DFT results

Q: What does r2SCAN shifted to the HSE06 gap give for sodalite-type Na4Ga3Ge3O12Cl?
A: The static index of refraction (electronic only) is 1.56, the high-frequency dielectric constant is 2.44, the index of refraction at 589 nm is 1.58, the constringence is 47, the direct absorption onset at α = 1 μm⁻¹ is 5.69 eV and the calculated excess of the optical onset over the energy gap is 0.23 eV.

Task: estimate the r2SCAN shifted to the HSE06 gap result for trigonal PbPa2O6 (space group P-3m1, trigonal).
Answer: static index of refraction (electronic only) 2.28, high-frequency dielectric constant 5.19, index of refraction at 589 nm 2.35, long-wavelength Δn 0.120, Δn at 589 nm 0.130 and constringence 23

Task: estimate the r2SCAN+rVV10 shifted to the HSE06 gap result for EuLuCuTe3 (space group Cmcm).
Answer: static index of refraction (electronic only) 2.95, high-frequency dielectric constant 8.73, index of refraction at 589 nm 3.11, long-wavelength Δn 0.098, Δn at 589 nm 0.060 and direct absorption onset at α = 1 μm⁻¹ 1.24 eV

Task: estimate the r2SCAN+rVV10 shifted to the HSE06 gap result for monoclinic Na3Pr2TbTe6 (space group C2/m, monoclinic).
Answer: static index of refraction (electronic only) 2.64, high-frequency dielectric constant 6.98, index of refraction at 589 nm 3.03, long-wavelength Δn 0.173, Δn at 589 nm 0.325 and direct absorption onset at α = 1 μm⁻¹ 2.69 eV